Calculated properties

r²SCAN run on VMnRu2 [Fm-3m, cubic] finished: volume of the conventional unit cell = 214.7 Å³, number of atoms in the cell = 16
r²SCAN run on CaIrSb [Pnma] finished: cell volume = 259.2 Å³, number of atoms in the cell = 12
GGA-PBEsol run on TaTi3V6W2 [R3m] finished: volume of the conventional unit cell (hexagonal axes) = 540.2 Å³, number of formula units Z = 3, volume per atom = 15.01 Å³
r²SCAN run on NbRhNi2 [Pmmn] finished: volume of the unit cell (Z = 2) = 103.1 Å³
r²SCAN run on Fe5Co3Pd2 [C2/m] finished: volume of the unit cell (Z = 2) = 248.3 Å³, volume per atom = 12.41 Å³
GGA-PBEsol run on Bi2Nb3S6 [P-62m] finished: volume of the unit cell = 243.3 Å³, number of atoms in the cell = 11
r²SCAN run on Fe2Zn5 [P3m1] finished: volume of the conventional unit cell = 1047 Å³, number of atoms in the cell = 77
HSE run on Ta2TeO8 [P21/c, monoclinic] finished: unit cell volume (22 atoms) = 261.1 Å³
r²SCAN run on KW6N9 [P-62m] finished: volume of the unit cell (Z = 1) = 211.0 Å³
GGA-PBEsol run on BaGaAs [P3m1, trigonal] finished: unit-cell volume (Z = 1) = 82.63 Å³
r²SCAN run on MgZnCdO3 [P1, triclinic] finished: unit cell volume = 157.4 Å³, number of formula units Z = 2
LDA run on MoSi2-type AlAu2 [I4/mmm, tetragonal] finished: cell volume V (Z = 2) = 94.93 Å³
r2SCAN+rVV10 run on Na3Se4 [C2, monoclinic] finished: cell volume = 681.0 Å³, number of atoms in the cell = 28
r2SCAN+SOC run on Ti2Si [I4/mcm, tetragonal] finished: unit cell volume (Z = 4) = 185.1 Å³
r²SCAN run on HfZrCo2Zn [Imm2, orthorhombic] finished: volume of the unit cell = 156.3 Å³, number of formula units Z = 2, volume per atom = 15.63 Å³
GGA-PBE run on SnO2 [Fd-3m, cubic] finished: unit cell volume (Z = 8) = 708.6 Å³, volume per atom = 29.52 Å³
MS0 run on CsMg4As3 [P4/mmm, tetragonal] finished: volume of the unit cell (8 atoms) = 218.5 Å³
PET-OMAD-S (machine-learned potential) run on RbNaZnS2 [C2/c, monoclinic] finished: volume of the unit cell (20 atoms) = 499.6 Å³
r2SCAN+U run on double perovskite Y2CoRuO6 finished: volume of the conventional unit cell (20 atoms) = 228.6 Å³
r²SCAN run on HfNiGa [P-62m, hexagonal] finished: cell volume V (9 atoms) = 136.4 Å³
HSE run on W2GaC [P63/mmc, hexagonal] finished: unit cell volume (Z = 2) = 105.4 Å³
GGA-PBE run on HfVO4 [Cmmm] finished: cell volume (12 atoms) = 137.0 Å³, volume per atom = 11.42 Å³
PET-OMat-S (machine-learned potential) run on hexagonal Ni3N finished: volume of the conventional unit cell (Z = 2) = 78.73 Å³
r²SCAN run on Hf3Fe [Cmcm] finished: conventional cell volume (16 atoms) = 304.7 Å³
GGA-PBEsol run on TaRuCo2 [P4/mmm] finished: volume of the conventional unit cell (Z = 1) = 50.09 Å³, volume per atom = 12.52 Å³
LDA run on WMoSe4 [P-6m2, hexagonal] finished: volume of the unit cell = 116.5 Å³, number of formula units Z = 1, volume per atom = 19.42 Å³
GGA-PBEsol run on CoAu2Zn5 [I4/mmm, tetragonal] finished: cell volume (16 atoms) = 222.7 Å³
rev-vdW-DF2 run on Ag4Cl [Cmcm, orthorhombic] finished: volume of the conventional unit cell (20 atoms) = 389.8 Å³
r²SCAN run on ScRhO3 [Pnma, orthorhombic] finished: cell volume (20 atoms) = 207.4 Å³
r2SCAN+rVV10 run on K2ZnSnTe4 [I-42m, tetragonal] finished: unit cell volume = 521.0 Å³, number of formula units Z = 2, volume per atom = 32.56 Å³
r2SCAN+rVV10 run on Sn3SbTe2 [I4mm] finished: unit-cell volume = 367.1 Å³, number of formula units Z = 2, volume per atom = 30.59 Å³
r²SCAN run on CrGe4 [P4/mmm, tetragonal] finished: cell volume V = 88.25 Å³, number of formula units Z = 1